First-principles data

formula	space group	system	method	remark	result
orthorhombic zinc scandium selenide (ZnSc₄Se₃)	Cmmm, #65	-	DFT (r2SCAN)	-	states at the Fermi level per eV per atom of its element (Zn 3d) 0.011; states at the Fermi level per eV per atom of its element (Sc 3d) 0.52; states at the Fermi level per eV per atom of its element (Se 4p) 0.052
Mg2Hg3Te3SSe	C2221	-	hybrid DFT (HSE06)	-	energy of mixing from Mg2Hg3S4Se and Mg2Hg3Te4Se in the I-4m2 structure 42.49 meV/atom
MAB phase Mo₂AlB₂	-	-	DFT (r2SCAN)	-	unscreened plasma energy of free electrons 4.95 eV; least unscreened plasma energy over polarisations 2.85 eV; lowest plasmon 23.15 eV; sunlight absorbed by an opaque piece 48 %; daylight through a 10 nm film 26 %; width of hyperbolic range 0.45 eV
tetragonal Mn-Nb-Ga compound Mn₂NbGa	P4/mmm, #123	-	DFT (r2SCAN)	-	resistivity times mean free path along worst axis 14.4 ×10⁻¹⁶ Ω m²; spin polarisation of current 24 %
rhombohedral InGeTe₃	R3̄, #148	-	r2SCAN+D3(BJ)	-	mean electron effective mass 0.11 electron masses
monoclinic ordered HfSnSe₂.₅S₁.₅	Cm, #8	-	PBEsol0	doubtful: it includes the strain energy of another functional's geometry	energy of mixing from HfSnS4 and HfSnSe4 in the P3m1 structure -3.868 meV/atom
orthorhombic Y-Ag-Ga compound Y₂Ag₂Ga₃	Cmcm, #63	-	DFT (r2SCAN)	-	mean interband ε2 from 800 to 2500 nm 30
I4/mmm ZrAl₃ (101)/R3̄m RbErS₂ (101̄4) stack	-	-	r2SCAN+rVV10	-	shortest distance across 2.43 Å; interface dipole 1.48 eV
monoclinic strontium cerium chromium oxide (Sr₂CeCrO₆)	P2₁/c, #14	-	r2SCAN+U	-	computed least direct gap 0.86 eV
tetragonal bismuth magnesium platinum oxide (BiMgPtO₆)	P4₂nm, #102	-	DFT (r2SCAN)	-	nearest neighbours (Pt–O) 1.94 Å; nearest neighbours (Mg–O) 2.04 Å; nearest neighbours (Bi–O) 2.10 Å
Zr3CoAu	C2/m	-	DFT (r2SCAN)	-	states at the Fermi level 0.97 per eV per atom
rhombohedral La-Mg-Pd compound La₂Mg₁₆Pd	R3m, #160	-	DFT (r2SCAN)	-	formation energy -0.12 eV per atom
monoclinic ScSb₃S₆	P2₁/m, #11	-	r2SCAN+SOC	The undoped crystal's own electrons and holes change the coefficient by 10 μV/K or more up to 10¹⁸ per cm³ at 900 K, and the second set's often at heavier doping and lower temperature too. Those values hang on the gap, and on giving electrons and holes the same relaxation time. r2SCAN usually makes a gap too narrow. HSE06 gives these bands a gap of 1.38 eV	undoped Seebeck coefficient (best conducting, 600 K) -489 μV/K; undoped Seebeck coefficient (best conducting, 900 K) 90 μV/K; undoped Seebeck coefficient (second, 600 K) 64 μV/K; undoped Seebeck coefficient (second, 900 K) -394 μV/K; undoped Seebeck coefficient (third, 600 K) 307 μV/K; undoped Seebeck coefficient (third, 900 K) 264 μV/K
tetragonal Mg-Ir-In compound Mg₂IrIn	I4̄m2, #119	-	DFT (r2SCAN)	-	permittivity at 633 nm (ε1) 8.4; permittivity at 633 nm (ε2) 17
tetragonal Pd-Cu compound PdCu₄	I4/m, #87	ε_[001] = +2.25%, uniaxial	DFT (r2SCAN)	-	mean transverse strain -0.911 %
K-Tl compound KTl	-	(112̄0)-oriented film, ca. 11 Å thick, outermost thallium exchanged for indium	hybrid DFT (HSE06)	doubtful: this k-mesh is coarse for a metal	work function 2.56 eV